{"formula": "tetragonal BaSrAu2S2F2", "sg": "P4mm, no. 99", "xc": "SevenNet-0 (machine-learned potential)", "cell volume V [Å³]": 164.9, "number of formula units Z": 1}
{"formula": "tetragonal Pd2CuGa", "sg": "P4/mmm, no. 123", "xc": "PET-OMat-S (machine-learned potential)", "cell volume V [Å³]": 56.72, "number of formula units Z": 1}
{"formula": "orthorhombic LaNbF8", "sg": "Cccm, no. 66", "xc": "DFT-r2SCAN", "cell volume V [Å³]": 724.4, "number of formula units Z": 4}
{"formula": "tetragonal Sc4Zr2Ti3Al19", "sg": "P4/mmm, no. 123", "xc": "BEEF-vdW", "cell volume V [Å³]": 481.3, "number of formula units Z": 1}
{"formula": "monoclinic Sn6CSi3", "sg": "Cm, no. 8", "xc": "DFT-r2SCAN", "cell volume V (20 atoms) [Å³]": 513.8}
{"formula": "orthorhombic Ti2BN", "sg": "Cmcm, no. 63", "xc": "r2SCAN+D3(BJ)-ATM", "cell volume V [Å³]": 160.1, "number of formula units Z": 4}
{"formula": "monoclinic Ba2Sc2Cu2Te3Se3", "sg": "Cm, no. 8", "xc": "DFT-PBEsol", "cell volume V [Å³]": 627.0, "number of formula units Z": 2, "volume per atom [Å³]": 26.13}
{"formula": "hexagonal Y3NiLiCuAl3", "sg": "P-62c, no. 190", "xc": "DFT-r2SCAN", "cell volume V (Z = 2) [Å³]": 349.3, "volume per atom [Å³]": 19.41}
{"formula": "Cu2AgAl", "sg": "Fm-3m", "xc": "DFT-PBE", "cell volume V (Z = 4) [Å³]": 226.5}
{"formula": "orthorhombic Cs3Mn2GeCl9", "sg": "Amm2, no. 38", "xc": "r2SCAN+rVV10", "cell volume V (30 atoms) [Å³]": 817.5}
{"formula": "BaCu2P2", "sg": "P4/nmm", "xc": "PET-OMat-S (machine-learned potential)", "cell volume V [Å³]": 184.3, "number of atoms in the cell": 10, "volume per atom [Å³]": 18.43}
{"formula": "delafossite AgScO2", "sg": "R-3m", "xc": "r2SCAN+rVV10", "cell volume V (hexagonal axes) [Å³]": 163.7, "number of formula units Z": 3}
{"formula": "orthorhombic ordered RbAuSe1.5S0.5", "sg": "Amm2, no. 38", "xc": "DFT-r2SCAN", "cell volume V [Å³]": 467.4, "number of atoms in the cell": 16}
{"formula": "tetragonal CaRhH2", "sg": "P4/mmm, no. 123", "xc": "DFT-r2SCAN", "cell volume V (4 atoms) [Å³]": 45.80}
{"formula": "orthorhombic Cs2CuCl4", "sg": "Pnma, no. 62", "xc": "r2SCAN+rVV10", "cell volume V [Å³]": 884.0, "number of formula units Z": 4, "volume per atom [Å³]": 31.57}
{"formula": "trigonal InAl5P6", "sg": "P3m1, no. 156", "xc": "MACE-MPA-0+D3(BJ) (machine-learned potential)", "cell volume V [Å³]": 252.9, "number of atoms in the cell": 12, "volume per atom [Å³]": 21.08}
{"formula": "hexagonal La2PtAs2", "sg": "P63/mmc, no. 194", "xc": "DFT-PBEsol", "cell volume V [Å³]": 245.8, "number of atoms in the cell": 10}
{"formula": "orthorhombic TaIr", "sg": "Cmcm, no. 63", "xc": "DFT-r2SCAN", "cell volume V [Å³]": 131.2, "number of atoms in the cell": 8}
{"formula": "orthorhombic K2SiN2", "sg": "Ibam, no. 72", "xc": "DFT-r2SCAN", "cell volume V [Å³]": 329.4, "number of formula units Z": 4}
{"formula": "rhombohedral MnPtBr6", "sg": "R-3, no. 148", "xc": "DFT-PBEsol", "cell volume V (hexagonal axes, 24 atoms) [Å³]": 601.1}
{"formula": "tetragonal ZrRuPdGa", "sg": "I-4m2, no. 119", "xc": "PET-OMat-S (machine-learned potential)", "cell volume V (Z = 2) [Å³]": 129.0}
{"formula": "trigonal MgCd2Zn3Se6", "sg": "P31m, no. 157", "xc": "DFT (LDA)", "cell volume V [Å³]": 287.2, "number of formula units Z": 1, "volume per atom [Å³]": 23.94}
{"formula": "trigonal LaSi2Ge2", "sg": "P-3m1, no. 164", "xc": "MACE-MPA-0 (machine-learned potential)", "cell volume V (Z = 1) [Å³]": 109.2, "volume per atom [Å³]": 21.84}
{"formula": "CuInClBr", "sg": "Amm2", "xc": "optB88-vdW", "cell volume V [Å³]": 204.4, "number of atoms in the cell": 8}
{"formula": "CsCl-type YAu", "xc": "CHGNet 0.3.0 (machine-learned potential)", "cell volume V (Z = 1) [Å³]": 47.14}
{"formula": "monoclinic GaAlTe3", "sg": "Cc, no. 9", "xc": "r2SCAN+rVV10", "cell volume V (20 atoms) [Å³]": 628.6, "volume per atom [Å³]": 31.43}
{"formula": "monoclinic InCl", "sg": "P21/m, no. 11", "xc": "DFT-r2SCAN", "cell volume V (4 atoms) [Å³]": 118.1}
{"formula": "cubic ScNi", "sg": "Pm-3m, no. 221", "xc": "SCAN", "cell volume V [Å³]": 30.93, "number of formula units Z": 1}
{"formula": "monoclinic Al4Te2SeS", "sg": "Cm, no. 8", "xc": "PET-OMAD-S (machine-learned potential)", "cell volume V [Å³]": 383.1, "number of formula units Z": 2}
{"formula": "rhombohedral SrLaAsS", "sg": "R3m, no. 160", "xc": "MACE-MPA-0+D3(BJ) (machine-learned potential)", "cell volume V (hexagonal axes, 12 atoms) [Å³]": 335.6}
{"formula": "Co2RhAl4", "sg": "R-3m", "xc": "DFT-HSE06", "cell volume V (hexagonal axes, Z = 3) [Å³]": 275.6}
{"formula": "cubic NbN", "sg": "Fm-3m, no. 225", "xc": "DFT-PBE", "cell volume V [Å³]": 86.61, "number of atoms in the cell": 8}